Simulation summary

## monoclinic ZrPd2Au6 (C2/m)
r²SCAN results
formation energy relative to the convex hull: 12 meV/atom
cohesive energy (E_coh): 4.17 eV atom⁻¹
total DOS at the Fermi energy: 0.33 per eV per atom
bare Sommerfeld coefficient: 7.11 mJ/(mol K²)
mass per unit volume: 15.9 g/cc
heat of formation with spin-orbit effects included: -0.349 eV atom⁻¹

## orthorhombic HfCr2N (Cmmm)
PBEsol+DMFT results
electronic heat capacity coefficient: 15.296 mJ/(mol K²)

## monoclinic ordered Ta0.25Nb0.75B (Cm)
PBEsol+DMFT results
electronic heat capacity coefficient: 1.296 mJ/(mol K²)

## tetragonal SrRu2GeAs (I4mm), +2% (001) biaxial strain
PBEsol+DMFT results
electronic heat capacity coefficient: 6.170 mJ/(mol K²)

## cubic ordered Nb3Te0.5S0.5 (Pm-3), superlattice period 1 + 1
PBEsol+DMFT results
electronic heat capacity coefficient: 7.224 mJ/(mol K²)

## orthorhombic RhPdGe2 (Pmn2_1)
r²SCAN results
formation energy relative to the convex hull: 9 meV/atom
cohesive energy (E_coh): 4.83 eV atom⁻¹
total DOS at the Fermi energy: 0.31 per eV per atom
bare Sommerfeld coefficient: 2.96 mJ/(mol K²)
mass per unit volume: 9.47 g/cc

## RbCoPaS3 (Cmcm)
r²SCAN results
formation energy relative to the convex hull: 11 meV/atom
cohesive energy (E_coh): 4.96 eV atom⁻¹
total DOS at the Fermi energy: 0.21 per eV per atom
bare Sommerfeld coefficient: 3.06 mJ/(mol K²)
mass per unit volume: 5.35 g/cc
heat of formation with spin-orbit effects included: -1.510 eV atom⁻¹

## trigonal WCr2O8 (P-3m1), fixed WMo2O8 cell
PBEsol+DMFT results
electronic heat capacity coefficient: 12.42 mJ/(mol K²)

## triclinic Pd2Au2Zn5 (P-1)
r²SCAN results
formation energy relative to the convex hull: 42 meV/atom
cohesive energy (E_coh): 2.83 eV atom⁻¹
total DOS at the Fermi energy: 0.26 per eV per atom
bare Sommerfeld coefficient: 5.49 mJ/(mol K²)
mass per unit volume: 11.57 g/cc
heat of formation with spin-orbit effects included: -0.348 eV atom⁻¹

## monoclinic Mg8IrCu2 (C2/m)
r²SCAN results
formation energy relative to the convex hull: 71 meV/atom
cohesive energy (E_coh): 2.72 eV atom⁻¹
total DOS at the Fermi energy: 0.34 per eV per atom
bare Sommerfeld coefficient: 8.8 mJ/(mol K²)
mass per unit volume: 4.28 g/cc
heat of formation with spin-orbit effects included: -0.112 eV atom⁻¹

## orthorhombic Pt2Cu5Ga (Pbam)
r²SCAN results
formation energy relative to the convex hull: 0.0 meV/atom
cohesive energy (E_coh): 4.49 eV atom⁻¹
total DOS at the Fermi energy: 0.21 per eV per atom
bare Sommerfeld coefficient: 4.08 mJ/(mol K²)
mass per unit volume: 12.63 g/cc
heat of formation with spin-orbit effects included: -0.273 eV atom⁻¹

## tetragonal CrNi3Rh12 (P4/mmm)
r²SCAN results
formation energy relative to the convex hull: 13 meV/atom
cohesive energy (E_coh): 5.20 eV atom⁻¹
total DOS at the Fermi energy: 0.92 per eV per atom
bare Sommerfeld coefficient: 34.7 mJ/(mol K²)
mass per unit volume: 11.47 g/cc

## hexagonal LiMg7B16 (P6/mmm)
r2SCAN, quasi-harmonic to first order, at constant pressure, with the electrons' part, if any results
heat capacity at constant pressure at 300 K (r2SCAN): 401 J/(mol K)

## tetragonal Ba2CoCuN (P4/mmm)
PBEsol+DMFT results
electronic heat capacity coefficient: 19.465 mJ/(mol K²)

## tetragonal Co2Ni9As (P4/mmm), -1.6% (001) biaxial strain
PBEsol+DMFT results
electronic heat capacity coefficient: 232.1 mJ/(mol K²)

## tetragonal ZrAg2Zn (P4mm)
r²SCAN results
formation energy relative to the convex hull: 89 meV/atom
cohesive energy (E_coh): 3.31 eV atom⁻¹
total DOS at the Fermi energy: 0.71 per eV per atom
bare Sommerfeld coefficient: 6.72 mJ/(mol K²)
mass per unit volume: 8.69 g/cc

## orthorhombic Ti5Pt6Zn (Immm)
r²SCAN results
formation energy relative to the convex hull: 37 meV/atom
cohesive energy (E_coh): 5.85 eV atom⁻¹
total DOS at the Fermi energy: 0.64 per eV per atom
bare Sommerfeld coefficient: 18.1 mJ/(mol K²)
mass per unit volume: 13.45 g/cc
heat of formation with spin-orbit effects included: -0.923 eV atom⁻¹

## Rh3IrB3 (R-3)
r²SCAN results
formation energy relative to the convex hull: 61 meV/atom
cohesive energy (E_coh): 6.32 eV atom⁻¹
total DOS at the Fermi energy: 0.44 per eV per atom
bare Sommerfeld coefficient: 7.21 mJ/(mol K²)
mass per unit volume: 11.48 g/cc
heat of formation with spin-orbit effects included: -0.305 eV atom⁻¹

## tetragonal V3CoNi4 (I4/mmm)
r²SCAN results
formation energy relative to the convex hull: 52 meV/atom
cohesive energy (E_coh): 4.83 eV atom⁻¹
total DOS at the Fermi energy: 0.63 per eV per atom
bare Sommerfeld coefficient: 11.84 mJ/(mol K²)
mass per unit volume: 8.21 g/cc

## orthorhombic ordered Hf0.25Ti0.75N (Pmmm)
PET-OMAD-S (machine-learned potential) results
lowest Γ-point phonon frequency excluding acoustic modes (imaginary reported as negative): 152.2 cm⁻¹
linear CTE α_avg (300 K): 7.538 ppm/K
heat-capacity-weighted average of the mode Grüneisen parameters at 300 K: 1.768
Cp at 300 K: 38.04 J/(mol K)
entropy at 298.15 K: 34.68 J/(mol K)

## monoclinic La6P5 (C2/m)
r2SCAN+rVV10 results
formation energy relative to the convex hull: 0.0 meV/atom
cohesive energy (E_coh): 5.58 eV atom⁻¹
total DOS at the Fermi energy: 0.41 per eV per atom
bare Sommerfeld coefficient: 10.8 mJ/(mol K²)
mass per unit volume: 5.04 g/cc

## V2Ga3 (P4/m)
r²SCAN results
formation energy relative to the convex hull: 78 meV/atom
cohesive energy (E_coh): 3.80 eV atom⁻¹
total DOS at the Fermi energy: 0.45 per eV per atom
bare Sommerfeld coefficient: 5.35 mJ/(mol K²)
mass per unit volume: 7.22 g/cc

## orthorhombic TiVB4 (Immm)
r²SCAN results
formation energy relative to the convex hull: 6 meV/atom
cohesive energy (E_coh): 6.63 eV atom⁻¹
total DOS at the Fermi energy: 0.29 per eV per atom
bare Sommerfeld coefficient: 4.08 mJ/(mol K²)
mass per unit volume: 4.84 g/cc

## tetragonal CaPt2GaAl (I-4m2)
r²SCAN results
formation energy relative to the convex hull: 35 meV/atom
cohesive energy (E_coh): 4.98 eV atom⁻¹
total DOS at the Fermi energy: 0.40 per eV per atom
bare Sommerfeld coefficient: 4.70 mJ/(mol K²)
mass per unit volume: 9.29 g/cc
heat of formation with spin-orbit effects included: -0.982 eV atom⁻¹

## Mg3FeAl9Si5 (P-62m)
r²SCAN results
formation energy relative to the convex hull: 32 meV/atom
cohesive energy (E_coh): 3.71 eV atom⁻¹
total DOS at the Fermi energy: 0.21 per eV per atom
bare Sommerfeld coefficient: 9.0 mJ/(mol K²)
mass per unit volume: 2.89 g/cc

## orthorhombic Ca2MgAs2 (Cmc2_1)
r2SCAN+rVV10 results
vibrational entropy S_vib at T = 50 K: 14.5 J/(mol K)
vibrational entropy S_vib at T = 100 K: 52.0 J/(mol K)
vibrational entropy S_vib at T = 200 K: 117.0 J/(mol K)
vibrational entropy S_vib at T = 298 K: 162.5 J/(mol K)
vibrational entropy S_vib at T = 600 K: 246.5 J/(mol K)
vibrational entropy S_vib at T = 1000 K: 309.5 J/(mol K)

## cubic BaSrNiSbO6 (F-43m), +1% (001) biaxial strain
PBEsol+DMFT results
electronic heat capacity coefficient: 11.06 mJ/(mol K²)

## tetragonal CaYIrAg (P4mm)
r²SCAN results
formation energy relative to the convex hull: 95 meV/atom
cohesive energy (E_coh): 4.54 eV atom⁻¹
total DOS at the Fermi energy: 0.55 per eV per atom
bare Sommerfeld coefficient: 5.16 mJ/(mol K²)
mass per unit volume: 8.04 g/cc
heat of formation with spin-orbit effects included: -0.473 eV atom⁻¹

## tetragonal BaLaIr4Ge4 (P4/mmm)
r²SCAN results
formation energy relative to the convex hull: 28 meV/atom
cohesive energy (E_coh): 5.76 eV atom⁻¹
total DOS at the Fermi energy: 0.50 per eV per atom
bare Sommerfeld coefficient: 11.7 mJ/(mol K²)
mass per unit volume: 11.13 g/cc
heat of formation with spin-orbit effects included: -0.739 eV atom⁻¹

## tetragonal TiSn5In2O2 (I4/mmm)
PBEsol+DMFT results
electronic heat capacity coefficient: 14.85 mJ/(mol K²)

## ScCrRh14 (P4/mmm)
r²SCAN results
formation energy relative to the convex hull: 40 meV/atom
cohesive energy (E_coh): 5.41 eV atom⁻¹
total DOS at the Fermi energy: 1.05 per eV per atom
bare Sommerfeld coefficient: 39.7 mJ/(mol K²)
mass per unit volume: 11.43 g/cc

## monoclinic SrTeO3·H2O (P2_1/c)
r2SCAN+rVV10 results
vibrational entropy S_vib at T = 50 K: 17.6 J/(mol K)
vibrational entropy S_vib at T = 100 K: 52.8 J/(mol K)
vibrational entropy S_vib at T = 200 K: 114.4 J/(mol K)
vibrational entropy S_vib at T = 298 K: 162.4 J/(mol K)
vibrational entropy S_vib at T = 600 K: 265.6 J/(mol K)
vibrational entropy S_vib at T = 1000 K: 352.8 J/(mol K)